Crystal & Symmetry & Case & Theory & Remark & Result & expt. \\
\hline
C8H7BF4O2Si & P-1 & - & r2SCAN+rVV10 & - & electron density of states mass 11 m_e; effective density of conduction states at 300 K 8.5e+20 per cm³; distance to the next conduction band 0.28 eV; hole mass 4.5 m_e; hole density of states mass 7.2 m_e; effective density of valence states at 300 K 4.8e+20 per cm³ & - \\
orthorhombic α-copper(I) thiocyanate & - & on the r2SCAN structure & r2SCAN with independent particles and HSE06's gap, where absorption reaches 1 per μm & by direct transitions alone, 0.25 eV above the indirect gap & calculated optical gap 3.92 eV & CuSCN (phase not stated): band gap = 3.4 eV (p-type) \\